First-principles data

| crystal | symmetry | case | theory | out-of-plane strain ε<sub>⊥</sub> for the (110) orientation [%] |
|---|---|---|---|---|
| Ga<sub>3</sub>AgAs<sub>2</sub>Se<sub>2</sub> | P-4m2 | +1.2% equibiaxial strain in (110) | HSE06 | -1.275 |